DFT results

Ag₂GeS₃ [Cmc2₁] was studied in RPBE, where its unit cell volume (Z = 4) equals 580.6 Å³.

Within r2SCANh, TlAg17In9Al9O36 [P3m1] is found to have a cell volume V of 924.5 Å³ and a number of formula units Z of 1.

Within r2SCAN+U, HfV3O9 [P21/c] is found to have a unit cell volume of 714.0 Å³ and a number of formula units Z of 4.

Within r2SCAN+SOC, V4InGa [C2/m] is found to have a conventional cell volume of 177.6 Å³ and a number of formula units Z of 2.

Within r2SCAN+D3(BJ), tantalum(IV) sulfide (TaS₂) [Cmcm] is found to have a volume of the unit cell (Z = 4) of 231.0 Å³.

Within MACE-MPA-0 (machine-learned potential), Tl3AsS3 [R3m] is found to have a volume of the unit cell (hexagonal axes) of 603.4 Å³, a number of atoms in the cell of 21 and a volume per atom of 28.73 Å³.

Nb₆IrGa [Pm-3] was studied in r2SCAN meta-GGA, where its unit cell volume (Z = 1) equals 136.9 Å³.

monosodium phosphate (NaH₂PO₄) [Fdd2] was studied in PBE0, where its cell volume equals 657.9 Å³ and its number of formula units Z equals 8.

Within DFT-LDA, Rh3MgIn2 [P-3m1] is found to have a volume of the unit cell (Z = 1) of 91.14 Å³.

Within DFT (PBE), NiPdPt₂Co₄O₈ [C2/m] is found to have a unit cell volume (Z = 2) of 330.5 Å³.

Within DFT (PBEsol), H4FeO2Br2 [C2/m] is found to have a conventional cell volume (18 atoms) of 241.6 Å³.

Within MACE-MPA-0 (machine-learned potential), strontium indate (SrIn₂O₄) [P2₁] is found to have a unit-cell volume of 460.1 Å³ and a number of atoms in the cell of 28.

HfNi₄Si₂ [P4₂/mnm] was studied in r2SCAN meta-GGA, where its volume of the conventional unit cell equals 172.6 Å³ and its number of atoms in the cell equals 14.

Zn₂ScAl₃O₈ [Cm] was studied in MACE-MPA-0 (machine-learned potential), where its unit cell volume equals 302.9 Å³ and its number of formula units Z equals 2.

La₂FeAlO₆ [Fm-3m] was studied in SevenNet-l3i5 (machine-learned potential), where its conventional cell volume (Z = 4) equals 462.6 Å³ and its volume per atom equals 11.56 Å³.

Within r2SCAN meta-GGA, YRh₄CuGa₂ [P4/mmm] is found to have a cell volume V (Z = 1) of 117.6 Å³.